Compound & Space group & Functional & Result \\
\hline
orthorhombic magnesium gallium rhodium oxide (MgGaRhO$_4$) & Imma & DFT-r2SCAN & avg. on-site spring constant k of Mg 196 N/m; avg. on-site spring constant k of Ga 318 N/m; avg. on-site spring constant k of Rh 529 N/m; avg. on-site spring constant k of O 249 N/m \\
orthorhombic thallium tantalum tungsten oxide (TlTaWO$_6$) & Ima2 & DFT-r2SCAN & avg. on-site spring constant k of Tl 19 N/m; avg. on-site spring constant k of Ta 465 N/m; avg. on-site spring constant k of W 720 N/m; avg. on-site spring constant k of O 243 N/m \\
rhombohedral SrAl$_2$Sb$_2$O$_7$ & R32 & DFT-r2SCAN & avg. on-site spring constant k of Sr 86 N/m; avg. on-site spring constant k of Al 461 N/m; avg. on-site spring constant k of Sb 380 N/m; avg. on-site spring constant k of O 248 N/m \\
trigonal barium calcium ruthenium oxide (Ba$_3$CaRu$_2$O$_9$) & P$\bar{3}$m1 & DFT-r2SCAN & avg. on-site spring constant k of Ba 92 N/m; avg. on-site spring constant k of Ca 185 N/m; avg. on-site spring constant k of Ru 538 N/m; avg. on-site spring constant k of O 174 N/m \\
1T-ZrTe$_2$ & P$\bar{3}$m1 & r²SCAN+rVV10 & avg. on-site spring constant k of Zr 105 N/m; avg. on-site spring constant k of Te 93 N/m \\
BaAuSF & Cmme & DFT-r2SCAN & avg. on-site spring constant k of Ba 88 N/m; avg. on-site spring constant k of Au 110 N/m; avg. on-site spring constant k of S 119 N/m; avg. on-site spring constant k of F 57 N/m \\
tetragonal Ba$_2$TeF$_2$ & I4/mmm & r²SCAN+rVV10 & avg. on-site spring constant k of Ba 91 N/m; avg. on-site spring constant k of Te 54 N/m; avg. on-site spring constant k of F 60 N/m \\
La(CN2)F & Cmcm & DFT-r2SCAN & avg. on-site spring constant k of La 165 N/m; avg. on-site spring constant k of C 899 N/m; avg. on-site spring constant k of N 506 N/m; avg. on-site spring constant k of F 54 N/m \\
cubic cobalt ruthenium sulfide (Co$_8$RuS$_8$) & Fm$\bar{3}$m & DFT-r2SCAN & avg. on-site spring constant k of Co 226 N/m; avg. on-site spring constant k of Ru 239 N/m; avg. on-site spring constant k of S 225 N/m \\
orthorhombic scandium titanium oxide (Sc$_2$TiO$_5$) & Cmc2$_1$ & DFT-r2SCAN & avg. on-site spring constant k of Sc 286 N/m; avg. on-site spring constant k of Ti 347 N/m; avg. on-site spring constant k of O 211 N/m \\
monoclinic gallium niobium oxide (GaNbO$_4$) & C2/m & DFT-r2SCAN & avg. on-site spring constant k of Ga 267 N/m; avg. on-site spring constant k of Nb 597 N/m; avg. on-site spring constant k of O 246 N/m \\
orthorhombic Ca$_2$ZnAsP & Cmc2$_1$ & DFT-r2SCAN & avg. on-site spring constant k of Ca 82 N/m; avg. on-site spring constant k of Zn 82 N/m; avg. on-site spring constant k of As 106 N/m; avg. on-site spring constant k of P 117 N/m \\
K2S3O6 & Pnma & DFT-r2SCAN & avg. on-site spring constant k of K 33 N/m; avg. on-site spring constant k of S 809 N/m; avg. on-site spring constant k of O 365 N/m \\
monoclinic calcium zinc bismuth arsenide (Ca$_2$ZnBiAs) & P2$_1$/m & r²SCAN+rVV10 & avg. on-site spring constant k of Ca 61 N/m; avg. on-site spring constant k of Zn 93 N/m; avg. on-site spring constant k of Bi 81 N/m; avg. on-site spring constant k of As 124 N/m \\
RbDyZnTe3 & Cmcm & r²SCAN+rVV10 & avg. on-site spring constant k of Rb 25 N/m; avg. on-site spring constant k of Dy 98 N/m; avg. on-site spring constant k of Zn 74 N/m; avg. on-site spring constant k of Te 87 N/m \\
CdIn4Br6 & P4/mnc & r²SCAN+rVV10 & avg. on-site spring constant k of Cd 74 N/m; avg. on-site spring constant k of In 22 N/m; avg. on-site spring constant k of Br 38 N/m \\